Computed values

| crystal | space group | theory | result |
|---|---|---|---|
| IrPtPd2Si4 | Pm, No. 6 | BLYP | volume of the conventional unit cell (8 atoms) 129.0 Å³ |
| Y2Tl2TeS3 | Cm | DFT-PBEsol | volume of the conventional unit cell 430.7 Å³; number of atoms in the cell 16 |
| TiAl3 | Pmmm, No. 47 | DFT-r2SCAN | volume of the conventional unit cell (Z = 1) 63.99 Å³ |
| NaAuTe | P63/mmc, No. 194 | HSEsol | volume of the conventional unit cell (6 atoms) 155.2 Å³ |
| RhPd3 | Pm-3m, No. 221 | DFT-r2SCAN | volume of the conventional unit cell 59.08 Å³; number of formula units Z 1 |
| AuZr3N2 | Cmcm, No. 63 | DFT-r2SCAN | volume of the conventional unit cell 353.0 Å³; number of atoms in the cell 24 |
| TlNpTaO6 | Imma, No. 74 | DFT-r2SCAN | volume of the conventional unit cell 618.1 Å³; number of atoms in the cell 36; volume per atom 17.17 Å³ |
| Ba2CaB2Se4O2 | P-1, No. 2 | DFT-PBEsol | volume of the conventional unit cell 250.1 Å³; number of formula units Z 1; volume per atom 22.73 Å³ |
| Hg2Cd3Te5 | R3m, No. 160 | PET-MAD-S 1.6 (machine-learned potential) | volume of the conventional unit cell (hexagonal axes) 1060 Å³; number of formula units Z 3 |
| CoAu3Cl6 | C2/m, No. 12 | r2SCAN+rVV10 | volume of the conventional unit cell (20 atoms) 421.6 Å³ |
| Cu | Fm-3m | DFT-PBE | volume of the conventional unit cell 48.31 Å³; number of atoms in the cell 4 |
| ScRu2Al | Fm-3m, No. 225 | DFT-PBE | volume of the conventional unit cell 240.3 Å³; number of formula units Z 4; volume per atom 15.02 Å³ |